CsTlTe2 in I4/mcm by r²SCAN+rVV10 -> unit-cell volume 630.7 Å³, number of atoms in the cell 16
intermetallic CuPtAgAl in F-43m, cubic by HSE -> conventional cell volume 236.3 Å³, number of atoms in the cell 16
In2NAs in R3m by GGA-PBEsol -> volume of the conventional unit cell (hexagonal axes, Z = 3) 255.3 Å³, volume per atom 21.28 Å³
intermetallic V<sub>3</sub>Fe in Pm-3n, cubic by r²SCAN -> unit cell volume 98.29 Å³, number of atoms in the cell 8
potassium copper palladium oxide (K<sub>2</sub>CuPd<sub>2</sub>O<sub>4</sub>) in Cm, monoclinic by r²SCAN -> cell volume V 486.4 Å³, number of atoms in the cell 36, volume per atom 13.51 Å³
carborundum in Cm, monoclinic by LDA -> volume of the unit cell (Z = 6) 122.3 Å³
CdGePBi in I212121 by LDA -> unit-cell volume (Z = 4) 425.5 Å³, volume per atom 26.59 Å³
In<sub>2</sub>CuAsSe<sub>2</sub> in I-4m2, tetragonal by r²SCAN -> volume of the conventional unit cell (12 atoms) 310.7 Å³